First-principles data

HSE06 gives CsFe(CN)$_3$ (#225) a calculated direct band gap of 5.10 eV and a calculated band gap including spin-orbit coupling of 5.06 eV.
r²SCAN predicts that TaV$_3$Co$_4$Ge$_4$ (#9) has a calculated bandgap of 0.00 eV.
r2SCAN+rVV10 gives Te2O3F2 (P-1) (at 300 K) a phonon frequency below which 50% of the heat is carried for a grain size of 100 nm of 51 1/cm and a phonon frequency below which 90% of the heat is carried for a grain size of 100 nm of 297 1/cm.
In experiments on GaO(OH) (Pnma), the density is 5.23 g/cm³ (orthorhombic, 298 K). In experiments on GaO(OH) (α, orthorhombic, Pnma), the optical gap is 5.27 eV (direct allowed, sol-gel film on quartz annealed at 300 C, UV-VIS absorption). HSE06 gives diaspore-type gallium oxyhydroxide a calculated direct band gap of 5.47 eV, a density of 5.19 g/cm^3 and an energy above the convex hull of competing phases of -5 meV atom⁻¹.
HSE06 predicts that nitrogen at the selenium position (N$_{\mathrm{Se}}$) in Ag$_2$Al$_2$Se$_3$S (#5) (crystallographic site 4c, frac. coords. [0.25, 0.73, 0.72]) (remark: further charges may be stable) has a (−/0) CTL above the VBM of 0.33 eV and a (−/0) CTL below the CBM of 2.17 eV.
r2SCAN+rVV10 predicts that C$_2$H$_8$CdCl$_3$N (#14) has a K/G of 2.79, a longitudinal wave velocity of 3.24 km s⁻¹, a transverse wave speed c$_T$ of 1.59 km s⁻¹, a v$_m$ of 1.79 km s⁻¹, a T$_{Debye}$ of 232 K and a minimum lattice thermal conductivity of 0.68 W/(m·K).
r²SCAN predicts that Sr$_3$Al$_3$NbSi$_2$O$_{14}$ (#150) (remark: signs depend on the cell's orientation) has a NLO coefficient d11 of -0.84 pm/V.
r²SCAN predicts that Ni$_3$Ir$_2$ (#166) has a Ni–Ni nearest-neighbor distance of 2.47 Å and a distance between the nearest nickel and iridium atoms of 2.59 Å.
HSE03 predicts that Zr3In (P63/mmc) has a lowest zone-centre optic mode frequency (negative when imaginary) of 99.42 1/cm.
G0W0 from r2SCAN gives ZrVO4 (P2/c) (start: r²SCAN) a r2SCAN+G0W0 band gap of 1.86 eV, a minimum spin-conserving direct band gap (r2SCAN+G0W0) of 1.95 eV, a CBM exchange splitting ΔE$_{ex}$ (G₀W₀/r²SCAN) of 0.00 eV and an energy separation between the spin-up and spin-down valence band maxima in single-shot GW starting from r2SCAN of 0.00 eV.
r²SCAN predicts that Ag$_3$(SO$_4$)F (#215) (remark: signs depend on the cell's orientation) has a NLO coefficient d14 of 0.46 pm/V.
HSE06 predicts that Ba$_3$CoSn$_2$O$_9$ (#164) has a highest Co on-site moment magnitude within atom-centered spheres of 3.33 μB and a highest O on-site moment magnitude within atom-centered spheres of 0.21 μB.